Calculations on a film of HfSiS(001) on Ca3V2O8(100) with r²SCAN+rVV10 (remark: this method failed a lab check: work of separation) yield a work of separation of 0.80 J/m2.
Calculations on MgS2 (Pa-3) (+1% biaxial strain in the (001) plane) with G0W0+BSE yield an electron–hole binding energy of the lowest direct excitonic state of 0.636 eV.
With r²SCAN+rVV10, we obtain for C16H16N2O (P21, monoclinic) an energy above hull (E_hull) of 159 meV atom⁻¹, a cohesive energy Ec of 5.04 eV/atom and a density of 1.30 g/cm^3.
With r2SCAN, we obtain for AgGa4 intermetallic (Cmcm, orthorhombic) a Re(ε) at 633 nm of -13 and an ε″(633 nm) of 37.
With r2SCAN, we obtain for TiCu2 intermetallic (Cmcm, orthorhombic) a highest lattice vibrational frequency of 284 cm-1, an average phonon frequency of 183 cm-1, a Debye temperature from the mean lattice vibrational frequency of 351 K, a width of the largest phonon bandgap of 0 cm-1, a zero-point energy of 34.0 meV atom⁻¹ and a gravimetric heat capacity at constant volume (298 K) of 0.399 J g⁻¹ K⁻¹.
With r²SCAN+rVV10 with HSE06 band edges, we obtain for a F-on-Te substitution (F_Te) in Cu2CdGeTe2Se2 (C2, monoclinic) (in the growth that favours it most) (remark: further charges may be stable) a formation energy (EF = Eg/2) of 1.58 eV.
Calculations on silver copper platinum oxide (Ag2CuPtO4) (P2/m, monoclinic) with r2SCAN yield an energy above hull (E_hull) of 0.0 meV atom⁻¹, a cohesive energy Ec of 3.84 eV/atom, a density of 8.50 g/cm^3 and a heat of formation with spin-orbit effects included of -0.514 eV/atom.
Calculations on Rb3AsBr6 (P21/c, monoclinic) with r²SCAN+rVV10 yield a ⟨q_Bader⟩(Rb) of 0.85 e, a ⟨q_Bader⟩(As) of 1.10 e and a ⟨q_Bader⟩(Br) of -0.61 e.
Calculations on the (100) face of scandium palladium germanide (Sc6Pd5Ge) (Immm, orthorhombic) (Sc6Pd5Ge termination above Sc6Pd5Ge) with r2SCAN yield an E_vac − EF of 3.7 eV.
Calculations on Li6S2Se (I4/mmm, tetragonal) with HSE06 yield a calculated band gap of 4.1 eV.
With r2SCAN, we obtain for Mg6RhBi2 intermetallic (P-62m, hexagonal) an electric field gradient Vzz at Rh of 2.53 ×10²¹ V/m², a rhodium electric field gradient (EFG) asymmetry parameter of 0.00, an electric field gradient Vzz at Bi of -1.50 ×10²¹ V/m², a bismuth electric field gradient (EFG) asymmetry parameter of 0.00, an absolute value of eQV_zz/h at the bismuth nucleus of 15.3 MHz and a highest ν_NQR(Bi) of 2.55 MHz.
With optB88-vdW, we obtain for NaLiHSiB3O8 (P21/c, monoclinic) an isotropic modulus of rigidity of 36.8 GPa, an isotropic modulus of elasticity E of 91.5 GPa, a ν_iso of 0.243, an elastic stiffness constant C11 of 126 GPa, an elastic stiffness constant C12 of 31.2 GPa and an elastic stiffness constant C13 of 15.2 GPa.